[r2SCAN meta-GGA] Fr2PbO3 (Cmcm, No. 63): ΔE_hull = 0.0 meV atom⁻¹, volumetric mass density = 8.17 g/cc, formation enthalpy with spin-orbit coupling = -1.257 eV atom⁻¹